r2SCAN with HSE06 band edges gives a Pd interstitial in PdSO4 [C2/c, No. 15] an unpaired electron count at charge +1 of 1.
r2SCAN+rVV10 with HSE06 band edges predicts that a S-on-Ge antisite in orthorhombic GeS2 (16b site (0.12, 0.11, 0.27)) (remark: further charges may be stable) has an unpaired electron count at charge +2 of 0.00, an unpaired electron count at charge 0 of 0.00, an unpaired electron count at charge -1 of 1 and an unpaired electron count at charge -2 of 0.00.
r2SCAN with HSE06 band edges predicts that a N-site vacancy in Li8N2Se [I4_1md, No. 109] has an unpaired electron count at charge +3 of 0.00, an unpaired electron count at charge +2 of 1, an unpaired electron count at charge +1 of 0.00 and an unpaired electron count at charge 0 of 1.
r2SCAN with HSE06 band edges gives a Zn-site vacancy in BeZnSe2 [I-42d, No. 122] an unpaired electron count at charge -1 of 1 and an unpaired electron count at charge -2 of 0.00.
r2SCAN with HSE06 band edges predicts that a F-on-O antisite in VNaO2F2 [P2_1, No. 4] (Wyckoff site 2a, x = 0.41, y = 0.51, z = 0.86) (remark: further charges may be stable; Its formation energy is below zero at every Fermi level, so either the crystal takes up this defect in bulk, or a competing phase that would limit it isn't listed) has an unpaired electron count at charge +1 of 0.00 and an unpaired electron count at charge 0 of 1.
r2SCAN with HSE06 band edges gives Al on Sn's site in Al4SnO7 [Pmn21] an unpaired electron count at charge +1 of 0.00, an unpaired electron count at charge 0 of 1 and an unpaired electron count at charge -1 of 0.00.
r2SCAN with HSE06 band edges gives a Cl atom occupying a S lattice site in Au3SbS3 [R3c, No. 161] an unpaired electron count at charge +1 of 0.00, an unpaired electron count at charge 0 of 1 and an unpaired electron count at charge -1 of 0.00.
r2SCAN with HSE06 band edges gives a Cd-site vacancy in cubic CdS [F-43m, No. 216] (remark: further charges may be stable) an unpaired electron count at charge +4 of 0.00, an unpaired electron count at charge +2 of 0.00, an unpaired electron count at charge -1 of 1 and an unpaired electron count at charge -2 of 0.00.